formula & space group & method & result \\
\hline
CuAs & P6$_3$/mmc & r2SCAN meta-GGA & volume of the unit cell 74.04 Å³; number of formula units Z 2 \\
Li$_2$Pt$_2$H$_3$ & Cmmm & r2SCAN meta-GGA & volume of the unit cell 126.7 Å³; number of atoms in the cell 14; volume per atom 9.050 Å³ \\